Computed values

- orthorhombic CdCu₂Se₂SnTe₂ (Fmm2): HSE06 E_f -0.4 eV atom⁻¹
- cubic strontium gadolinium uranium oxide (Sr₂GdUO₆) (Fm3̄m): r2SCAN+U size of the spin moment per gadolinium atom with spin-orbit interaction included 6.77 μB, size of the spin moment per uranium atom with spin-orbit interaction included 0.82 μB, total spin moment (SOC included) 7.92 μB per formula unit
- Y2GeAt2 (R-3m): r2SCAN+rVV10 shifted to the HSE06 gap ordinary index no at 589 nm (E ⊥ c) 2.60, index of refraction along c at a wavelength of 589 nm 3.40
- orthorhombic Zr-Ti-Zn compound Zr₂TiZn₂ (Cmmm): r²SCAN resistivity × MFP, worst axis 21.0 ×10⁻¹⁶ Ω m²
- monoclinic manganese gallium oxide (MnGa₄O₈) (C2/m): r2SCAN+U mean-field ordering temperature 94 K, Curie–Weiss temperature 94 K, magnon bandwidth 32 meV, spin wave stiffness parameter Dsw 12 meV Å²
- trigonal cesium cadmium thallium chloride (CsCdTlCl₆) (P312), +1.5% biaxial strain in the (0001) plane: rev-vdW-DF2 strain energy per atom 1.325 meV atom⁻¹, mean in-plane stress σ∥ (positive = tensile) 0.383 GPa
- hexagonal lithium tantalum niobium oxide (Li₂TaNbO₄) (P6̄m2), 1 + 1 superlattice: TASK calculated electronic band gap 1.8 eV
- δ-NbNi₃, +0.75% shear strain between [010] and [100]: r2SCAN+rVV10+SOC calculated electronic band gap 0.0 eV
- orthorhombic Cu₂S₂SeSi (Imm2): HSE06 + spin-orbit coupling undoped electrical conductivity over relaxation time at 600 K 6.2e-05 ×10¹⁸ per Ω m s, undoped electrical conductivity over relaxation time at 900 K 0.0064 ×10¹⁸ per Ω m s
- Ca3SbBO3 (P63/mmc), F on O's site, in the growth that favours it most: r2SCAN with HSE06 band edges (remark: further charges may be stable) defect formation energy at mid-gap 1.68 eV
- trigonal Hg₃Mg₃Se₅Te (P3m1): SG4 E_f -0.6 eV atom⁻¹
- orthorhombic La-Fe-Ga compound La₃Fe₂Ga₉ (Immm): r²SCAN nearest-neighbour bond length d(Fe–Ga) 2.51 Å, shortest Ga–Ga bond length 2.61 Å, nearest-neighbour bond length d(La–Ga) 3.17 Å
- triclinic calcium chromium fluoride (CaCr₂F₁₂) (P1̄): r2SCAN+U+rVV10 ratio of bulk modulus to shear modulus 1.90, longitudinal elastic wave velocity (vl) 3.21 km s⁻¹, transverse elastic wave velocity vt 1.78 km s⁻¹, Debye-averaged speed of sound 1.99 km s⁻¹, TD 252 K, minimal lattice thermal conductivity (k_min) 0.68 W/m·K
- orthorhombic copper gold germanide (Cu₂Au₈Ge) (Immm): r²SCAN volume 17 Å3/atom
- tetragonal Cl₄OW (I4): r2SCAN+rVV10 vibrational free energy at 50 K 44 meV atom⁻¹, vibrational free energy at 100 K 40 meV atom⁻¹, vibrational free energy at 200 K 21 meV atom⁻¹, vibrational free energy at 298 K -7 meV atom⁻¹, vibrational free energy at 600 K -132 meV atom⁻¹, vibrational free energy at 1000 K -356 meV atom⁻¹
- hexagonal Co-Ni-Ag compound CoNiAg₂ (P6̄m2): HSE06 (remark: doubtful: the cell isn't fully relaxed) electronic density of states near the Fermi level (within about 0.2 eV) 0.303 states/eV per atom, spin polarization around the Fermi energy -18.26 %, maximum local spin moment 1.975 μB
- cubic Sc-Ir-Ag compound ScIrAg₆ (Fm3̄m): r²SCAN volume 17 Å3/atom
- rhombohedral iridium sulfide (Ir₂S₃) (R3̄c): HSE06 calculated minimum direct energy gap 2.18 eV, calculated fundamental gap including spin–orbit effects 1.91 eV, calculated direct band gap with SOC 2.11 eV
- tetragonal Mg-Ni-Al compound MgNiAl₅ (I4/mmm): PET-MAD, harmonic, on a structure that the potential relaxed and DFT didn't lowest zone-center optical phonon frequency (MLIP, imaginary shown as negative) 87 cm^-1, highest zone-centre mode wavenumber from an ML force field neglecting LO/TO splitting 370 cm^-1, minimum phonon frequency over cell-doubling q-points with a machine-learned interatomic potential (negative values denote imaginary frequencies) 38 cm^-1, imaginary soft-mode frequency from an ML potential (most negative value, 0 if none) 0 cm^-1, maximum phonon frequency (machine-learning potential) 388 cm^-1, average phonon frequency from a machine-learning interatomic potential 224 cm^-1
- monoclinic sodium lead fluoride (Na₃PbF₇) (Cm): r2SCAN shifted to the HSE06 gap photon energy hν at the 1 per micron onset of direct absorption 5.33 eV, calculated E_onset − Eg 0.32 eV, photon energy hν at the 10 per micron onset of direct absorption 5.79 eV, optical absorption coefficient for vertical transitions at a wavelength of 589 nm 0.00 per μm, η_max of an ideal 0.5 μm thick solar cell (direct transitions only) 0.0 %
- tetragonal Zr-Ta-Zn compound ZrTaZn₆ (P4/mmm): r²SCAN N(EF) 0.46 per eV per atom
- Be3P2 (P63/mmc): r2SCAN+D4 softest optical mode frequency at q = 0 (negative if unstable) -280.8 cm^-1, mean electronic dielectric constant ε∞ 9.351, zero-frequency electronic refractive index (directional average) 3.058, ne − no 0.283
- PdAu3Be4 (R3): r²SCAN net spin moment 0.0 μB/atom
- K3AgSe4 (Immm): r2SCAN+rVV10 volume-normalised absorption cross-section of a small spherical particle in water over 400–700 nm 4.4 μm²/μm³, volume-normalised absorption cross-section of a small spherical particle in water over 700–1350 nm 10 μm²/μm³